DFT results

| Crystal | Space group | Theory | Remark | Result |
|---|---|---|---|---|
| C$_{12}$H$_8$Br$_2$MnN$_4$ | Pnnm | HSE06 | - | calculated energy gap 2.77 eV |
| NbTa$_2$C$_3$ | Immm | r2SCAN | - | formation energy from the elements -0.67 eV per atom |
| ScTl$_2$RbBr$_6$ | R$\bar{3}$ | r²SCAN+rVV10 | - | effective hole mass parallel to the ab plane 1.7 m₀; hole effective mass along [001] 10 m₀ |
| Ca2GdO3 | P-3m1 | Boltzmann equation in r²SCAN+rVV10 | without scattering by electrons or spins; metallic, and in good metals electrons carry most of the heat; the lattice part leaves out scattering by electrons, so may be too high | κ$_L$,max/κ$_L$,min at 300 K (r2SCAN, BTE) 1.72; smallest eigenvalue of the κ$_L$ tensor at 300 K (r2SCAN-BTE) 8.42 W/(m K); lattice thermal conductivity (κ$_{xx}$ + κ$_{yy}$ + κ$_{zz}$)/3 at 300 K (r2SCAN, BTE) 12.49 W/(m K) |